Calculated properties

Within r2SCAN meta-GGA, Cu6MnTiSb6F42 [R-3] is found to have a cell volume V (hexagonal axes) of 2456 Å³ and a number of formula units Z of 3.

NaMg2InSe4 [I-42m] was studied in DFT (PBEsol), where its cell volume (Z = 2) equals 449.0 Å³.

Within DFT (PBEsol), Hg8S6TeSe [Pm] is found to have a volume of the unit cell of 428.9 Å³ and a number of formula units Z of 1.

Within r2SCAN meta-GGA, Mg4Zn3In [P4/mmm] is found to have a cell volume V of 150.2 Å³ and a number of atoms in the cell of 8.

Within DFT (PBEsol), LaRuSn3 [I4mm] is found to have a volume of the conventional unit cell of 245.1 Å³, a number of formula units Z of 2 and a volume per atom of 24.51 Å³.

Within r2SCAN meta-GGA, LiMg6Ga [Amm2] is found to have a volume of the conventional unit cell of 331.5 Å³ and a number of formula units Z of 2.

Within MACE-MPA-0 (machine-learned potential), Ga2AlAs3 [P3m1] is found to have a cell volume (6 atoms) of 141.3 Å³ and a volume per atom of 23.54 Å³.

Within r2SCAN meta-GGA, LBO (lithium triborate) is found to have a unit cell volume (36 atoms) of 319.7 Å³.

Within GFN1-xTB (tight binding), ZrS2 [P21/c] is found to have a volume of the conventional unit cell of 253.1 Å³ and a number of formula units Z of 4.

Within r2SCAN meta-GGA, TaV3C2N2 [P3m1] is found to have a cell volume of 76.56 Å³ and a number of atoms in the cell of 8.

Within r2SCAN meta-GGA, MgZn2Te3 [P-3m1] is found to have a volume of the unit cell of 293.7 Å³ and a number of formula units Z of 2.

Within r2SCAN meta-GGA, Sr2RhAuAl4 [Amm2] is found to have a volume of the conventional unit cell (16 atoms) of 362.6 Å³.

Ni(OH)3·H2O [Pc] was studied in r2SCAN+U+rVV10, where its unit-cell volume equals 128.8 Å³, its number of formula units Z equals 2 and its volume per atom equals 6.440 Å³.

monoclinic zirconia was studied in r2SCAN meta-GGA (remark: doubtful: two programs disagree under PBEsol), where its unit cell volume (12 atoms) equals 141.7 Å³.

Ti3SnN2 [P6_3/mmc] was studied in r2SCAN meta-GGA, where its cell volume equals 151.2 Å³ and its number of atoms in the cell equals 12.

Within PET-OMAD-S (machine-learned potential), BSb [P42/mnm] is found to have a volume of the unit cell (8 atoms) of 150.3 Å³ and a volume per atom of 18.79 Å³.

calcium pyrotantalate (Ca2Ta2O7) [P2_1] was studied in r2SCAN meta-GGA, where its volume of the conventional unit cell equals 561.9 Å³ and its number of formula units Z equals 4.

Within r2SCAN+D3(BJ), gallium phosphide (GaP) [R-3m] is found to have a cell volume (hexagonal axes) of 244.3 Å³ and a number of atoms in the cell of 12.

Within DFT (PBEsol), Ni3Pd3AgBi [Amm2] is found to have a cell volume of 229.8 Å³, a number of atoms in the cell of 16 and a volume per atom of 14.36 Å³.

Pd3PtAg2Ga2 [I4mm] was studied in DFT (PBEsol), where its volume of the unit cell (Z = 2) equals 238.4 Å³.

Fe2CoNi [Pmmm] was studied in DFT (PBEsol), where its cell volume (Z = 1) equals 43.03 Å³ and its volume per atom equals 10.76 Å³.

Within DFT (PBE), Zn3SSe2 [P3m1] is found to have a conventional cell volume of 134.0 Å³ and a number of atoms in the cell of 6.

CoPtSi4 [P4/mmm] was studied in HISS, where its cell volume equals 82.11 Å³ and its number of atoms in the cell equals 6.

Sn2NBr [Pmn2_1] was studied in PBE+D3(BJ), where its unit-cell volume equals 183.6 Å³ and its number of atoms in the cell equals 8.